Calculated properties

compound & symmetry & theory & Neel temperature [K] & mean field temperature [K] & Curie Weiss temperature [K] & magnon bandwidth [meV] & fastest magnon speed [km/s] & slowest magnon speed [km/s] \\
\hline
MgMnF$_{4}$ & P2$_{1}$/c & r2SCAN+U & 21 & 36 & -35 & 3.8 & 1.6 & 0.54 \\